{"compound": "Cu₂In₂SeS₃", "space_group": "C2, #5", "system": "Mg interstitial (Mgᵢ)", "method": "a hydrogen-like model (on r2SCAN's band mass)", "remark": "a hydrogen-like estimate", "ionization energy of the deepest defect level, measured from the nearer band edge [eV]": 0.04}